{"compound": "Ge2Sb2Se5", "space_group": "P-3m1", "method": "rev-vdW-DF2", "volume of the unit cell (9 atoms) [Å³]": 225.8}
{"compound": "tetragonal In2S3", "space_group": "I41md", "method": "PET-OMat-S (machine-learned potential)", "volume of the unit cell (Z = 4) [Å³]": 636.7, "volume per atom [Å³]": 31.84}
{"compound": "trigonal SiGe", "space_group": "P3m1", "method": "PET-OMAD-S (machine-learned potential)", "volume of the unit cell (8 atoms) [Å³]": 170.0}
{"compound": "hexagonal AgCl", "space_group": "P63/mmc", "method": "PET-OMAD-S (machine-learned potential)", "volume of the unit cell [Å³]": 79.87, "number of formula units Z": 2}